elemental silicon (Si), Ge–C defect pair (Ge_Si–C_Si); HSE06 hybrid DFT (remark: shallow levels aren't counted); lowest-energy charge state throughout the bandgap 0 e